First-principles data

orthorhombic Ba2Ge2Se5 (Pnma), T/K = 600 by r²SCAN+rVV10 => frequency below which phonons contribute 50% of κ_L 26 cm^-1, frequency below which phonons contribute 90% of κ_L 64 cm^-1
rhombohedral TiCr3GaSe8 (R3m), T/K = 600 by DFT-r2SCAN => frequency below which phonons contribute 50% of κ_L 41 cm^-1, frequency below which phonons contribute 90% of κ_L 76 cm^-1